DFT results

formula	symmetry	theory	result
tetragonal AuAg2Sr5	I4/mcm	DFT-r2SCAN	Ag–Ag nearest-neighbor distance 2.78 Å; shortest Sr–Ag distance 3.31 Å; shortest Sr–Au distance 3.49 Å
monoclinic Bi2Y4PSe	P2/m	r2SCAN+rVV10	shortest Y–P distance 2.86 Å; shortest Y–Se distance 2.95 Å; shortest Y–Bi distance 3.05 Å
orthorhombic Ga2Ag9Sr3	Immm	DFT-r2SCAN	shortest Ag–Ga distance 2.68 Å; Ag–Ag nearest-neighbor distance 2.75 Å; shortest Sr–Ag distance 3.24 Å
tetragonal EuSrH2Cl2	P4mm	DFT-r2SCAN	shortest Eu–H distance 2.45 Å; shortest Sr–H distance 2.48 Å; shortest Eu–Cl distance 3.05 Å; shortest Sr–Cl distance 3.06 Å
hexagonal Ru19Er5P12	P-62m	DFT-r2SCAN	shortest Ru–P distance 2.26 Å; shortest Er–P distance 2.95 Å; shortest Er–Ru distance 3.01 Å
MnRh3As4	Pm	DFT-r2SCAN	shortest Rh–As distance 2.43 Å; shortest Mn–As distance 2.45 Å
Pd4Pt5Ga4	I4/m	DFT-r2SCAN	shortest Pd–Ga distance 2.54 Å; shortest Pt–Ga distance 2.55 Å
Ag2InPaI8	P-1	r2SCAN+rVV10	shortest Ag–I distance 2.76 Å; shortest Pa–I distance 2.93 Å; shortest In–I distance 3.28 Å
Ag3F	Pmm2	DFT-r2SCAN	shortest Ag–F distance 2.40 Å; Ag–Ag nearest-neighbor distance 2.78 Å
trigonal Zn2Ni2Ge	P-3m1	DFT-r2SCAN	shortest Ni–Ge distance 2.36 Å; shortest Ni–Zn distance 2.48 Å
orthorhombic MnCuBaS3	Cmcm	DFT-r2SCAN	shortest Cu–S distance 2.28 Å; shortest Mn–S distance 2.51 Å; shortest Ba–S distance 3.19 Å
triclinic Mo2WTa2Ti4	P-1	DFT-r2SCAN	shortest Ti–Mo distance 2.68 Å; shortest Ta–Mo distance 2.70 Å; shortest Ta–W distance 2.73 Å
trigonal Ag2NaFrPo2	P-3m1	r2SCAN+rVV10	shortest Ag–Po distance 2.93 Å; shortest Na–Ag distance 3.13 Å; shortest Fr–Po distance 3.95 Å
triclinic AgPm3O6	P-1	DFT-r2SCAN	shortest Ag–O distance 1.99 Å; shortest Pm–O distance 2.29 Å
orthorhombic CuY2RbS4	Cmcm	DFT-r2SCAN	shortest Cu–S distance 2.33 Å; shortest Y–S distance 2.71 Å; shortest Rb–S distance 3.20 Å
cubic GaTiCu2	Fm-3m	DFT-r2SCAN	shortest Cu–Ga distance 2.58 Å; shortest Cu–Ti distance 2.58 Å